According to r2SCAN+D3(BJ), indium(II) sulfide (P6₃/mmc) (P = 4 GPa) has a calculated electronic band gap of 1.46 eV. When InS (β, orthorhombic, Pnnm) at ambient pressure is measured, the band gap is 2.07 eV (indirect).

At the DFT-HSE06 level, Zr₂CoIrSb₂ (Pm) shows a calculated electronic band gap of 1.40 eV.

According to DFT-r2SCAN, Mn₂Ni₃Zn (P4/mmm) has a calculated electronic band gap of 0.00 eV.

According to GW (G₀W₀@r2SCAN), Mg2PdO4 (Cmmm) has a calculated electronic band gap of 3.80 eV.